crystal  space group  method  cell volume (Z = 2) [Å³]
Co3Si  P63/mmc  MS-B86bl  81.15